{"formula": "TlSr4Fe2O9", "sg": "Fmm2, orthorhombic", "xc": "r²SCAN+U", "sizes of spin moments (with spin-orbit coupling, Fe) [μB]": 3.63}
{"formula": "In2SnBi", "sg": "Pmmn, orthorhombic", "xc": "r²SCAN+rVV10", "interband ε2 (0.5 eV)": 124, "interband ε2 (0.75 eV)": 79, "interband ε2 (1 eV)": 63, "interband ε2 (1.25 eV)": 53, "interband ε2 (1.5 eV)": 46, "interband ε2 (2 eV)": 27}
{"formula": "V4SiSe4S4", "sg": "F-43m, cubic", "xc": "r²SCAN+U and PBEsol+U", "largest longitudinal e [C/m²]": 0.15, "largest longitudinal d [pC/N]": 1.9, "largest shear d [pC/N]": 3.8, "size of hydrostatic d [pC/N]": 0.3, "largest longitudinal g [mV m/N]": 16.1, "largest thickness coupling k2 [%]": 0.2}
{"formula": "FeSn2", "sg": "Fm-3m, cubic", "xc": "r²SCAN", "interband ε2 (0.5 eV)": 65, "interband ε2 (0.75 eV)": 55, "interband ε2 (1 eV)": 41, "interband ε2 (1.25 eV)": 37, "interband ε2 (1.5 eV)": 34, "interband ε2 (2 eV)": 27}